Calculated properties

Compound & Space group & Case & Theory & Remark & Result \\
\hline
Fr2ZnBr4 & #11 & - & r2SCAN+rVV10 & - & electric field gradient V_zz at Zn 1.61 ×10²¹ V/m²; η_Q(Zn) 0.08; Zn NQCC (absolute value) 4.74 MHz; frequency of the uppermost Zn NQR line 1.42 MHz \\
Cu4GaGe & #74 & - & r²SCAN & - & ρ × λ (worst axis) 19.7 ×10⁻¹⁶ Ω m² \\
HfSnO4 & #65 & native O interstitial (O(i)) & r2SCAN with HSE06 band edges & further charges may be stable & trap level E_t − E_v (0/2-) 2.61 eV; trap depth E_c − E_t (0/2-) 1.51 eV \\
Mg5ZnO6 & #123 & - & GGA-PBEsol & - & formation energy -2.59 eV atom⁻¹ \\
NaRhTeO6 & P-31c & - & r²SCAN & - & net magnetization 0.20 T; spin polarisation at the Fermi level -100 % \\
monoclinic hafnium dioxide & #14 & Sr–C defect pair (SrHf–CO) & r²SCAN & C_O–Sr_Hf(+4) may not be converged & trap level E_t − E_v (4+/2+) 1.56 eV \\
Hf3Ni2Cu3 & #189 & - & r²SCAN & - & hafnium 5d occupation number per atom 3.2; Hf 5d-band center vs. E_F (occupied states) -2.67 eV; nickel 3d occupation number per atom 8.8; Ni 3d-band center vs. E_F (occupied states) -2.66 eV; copper 3d occupation number per atom 9.7; Cu 3d-band center vs. E_F (occupied states) -3.33 eV \\
Sc4MgRh5 (001) surface & #123 & Mg-terminated, with Rh beneath & r²SCAN & - & work function φ 2.89 eV \\
SrSn2O3 (001) surface & #73 & - & r²SCAN & - & surface energy σ 0.06 J/m² \\
Na3Fe2S4 & Pnma & - & r²SCAN & - & valence-band separation E_v1 − E_v2 within the VBM spin channel 0.00 eV \\
Mg2RhPt9 & P4/mmm & - & r²SCAN & - & formation energy -0.43 eV atom⁻¹ \\
HoCuPb & P63/mmc & - & r²SCAN & - & G-modulus 41.8 GPa; Young's modulus E 106 GPa; Poisson's ratio (μ) 0.27; mass per unit volume 10.9 g/cm3; bulk modulus under hydrostatic loading 73.3 GPa; universal anisotropy 0.37 \\
vacancy-ordered double perovskite rubidium hexabromostannate & - & p-type conduction & r2SCAN + spin-orbit coupling & - & 600 K Seebeck coefficient when doped to 1e+18 carriers per cubic centimeter 724 μV/K; 600 K Seebeck coefficient when doped to 1e+19 carriers per cubic centimeter 526 μV/K; 600 K Seebeck coefficient when doped to 1e+20 carriers per cubic centimeter 331 μV/K; 600 K Seebeck coefficient when doped to 1e+21 carriers per cubic centimeter 150 μV/K \\
KLi2AcCl6 & #146 & - & r2SCAN+rVV10 & - & electric field gradient V_zz at K 1.46 ×10²¹ V/m²; η_Q(K) 0.00; K NQCC (absolute value) 2.12 MHz; frequency of the uppermost K NQR line 1.06 MHz; electric field gradient V_zz at Ac 20.2 ×10²¹ V/m²; η_Q(Ac) 0.00 \\
Y7Au3 & #186 & - & r²SCAN & - & net spin moment μ_S from a spin-orbit calculation 2.29 μB per formula unit \\
stephanite (Ag5SbS4) & - & Ag vacancy (VAg), site multiplicity 8, Wyckoff letter b, coordinates 0.19, 0.06, 0.35 & HSE & - & acceptor ionization energy (0/1-) 0.04 eV; trap depth E_c − E_t (0/1-) 1.52 eV \\
Mg7Pt2Au2 & #44 & - & r²SCAN & - & Bader partial charge averaged over Mg sites 1.55 e; Bader partial charge averaged over Pt sites -3.29 e; Bader partial charge averaged over Au sites -2.15 e \\
trigonal HfTe2(0001)/tetragonal Sr2TiO4(110) & - & - & r2SCAN+rVV10 with HSE06 band edges & this method failed a lab check: a barrier's change between two metals on one substrate & n-type SBH 1.75 eV; p-type SBH 1.79 eV \\
Ti5InAl4 & P4/mmm & - & r²SCAN & - & ⟨ε_2^inter⟩ (800–2500 nm) 28 \\
MgB2GeN4 & #121 & at 4 GPa & GGA-PBEsol & without LO-TO splitting & highest-frequency Γ mode without LO–TO splitting 938 cm⁻¹ \\
Ba2Cu3AuAs4 & #115 & - & r²SCAN & - & calculated E_gap 0.00 eV \\
Ag (elemental silver) & #229 & - & r²SCAN & - & volume-normalized absorption cross section of a small nanosphere in water (400–700 nm) 55 μm²/μm³; volume-normalized absorption cross section of a small nanosphere in water (700–1350 nm) 0.36 μm²/μm³ \\
HfZr4Ag & #123 & - & GGA-PBEsol & - & V/N 21.1 Å3/atom \\
MgInGaO4 & #160 & - & r²SCAN & - & G-modulus 66.9 GPa; Young's modulus E 177 GPa; Poisson's ratio (μ) 0.32; mass per unit volume 5.58 g/cm3; bulk modulus under hydrostatic loading 169 GPa; universal anisotropy 0.18 \\